Calculated properties

| Formula | Space group | Theory | Result |
|---|---|---|---|
| Ge-I | - | DFT-LDA | unit cell volume 182.2 Å³; number of atoms in the cell 8 |
| Be2HgCdS4 | P3m1, No. 156 | r²SCAN | unit cell volume 157.4 Å³; number of formula units Z 1; volume per atom 19.68 Å³ |
| Sr9Te2Se | C2/m, No. 12 | BEEF-vdW | unit cell volume (Z = 2) 1170 Å³ |
| CsCuAlF6 | C2 | HSE | unit cell volume (18 atoms) 308.0 Å³ |
| AlGaN2 | F-43m, No. 216 | r²SCAN | unit cell volume (64 atoms) 697.6 Å³; volume per atom 10.90 Å³ |
| SbAlO3 | Pm-3m | DFT-LDA | unit cell volume (5 atoms) 50.54 Å³; volume per atom 10.11 Å³ |
| ZnTe | F-43m | r2SCAN+rVV10 | unit cell volume 225.9 Å³; number of atoms in the cell 8; volume per atom 28.24 Å³ |
| Pt2Co3 | P-3m1, No. 164 | GGA-PBEsol | unit cell volume 126.0 Å³; number of formula units Z 2 |
| D022 TaAl3 | I4/mmm | GGA-PBE | unit cell volume (Z = 2) 127.5 Å³; volume per atom 15.94 Å³ |
| CdCa5 | C2/m, No. 12 | GGA-PBEsol | unit cell volume (12 atoms) 432.1 Å³ |
| In5Fe2Sc4 | P2/m, No. 10 | r²SCAN | unit cell volume (11 atoms) 229.0 Å³; volume per atom 20.82 Å³ |
| Sn8AgLa4 | Pmm2, No. 25 | r²SCAN | unit cell volume (13 atoms) 378.7 Å³ |
| AgRuMo5Ti | Pmm2, No. 25 | r²SCAN | unit cell volume 124.5 Å³; number of atoms in the cell 8; volume per atom 15.57 Å³ |
| fcc Cu | - | GFN1-xTB (tight binding) | unit cell volume (4 atoms) 55.84 Å³ |
| ZnCd5S4Te2 | P1 | MACE-MPA-0 (machine-learned potential) | unit cell volume 337.1 Å³; number of atoms in the cell 12; volume per atom 28.09 Å³ |
| Co2N | P4_2/mnm, No. 136 | GGA-PBEsol | unit cell volume (Z = 2) 53.42 Å³ |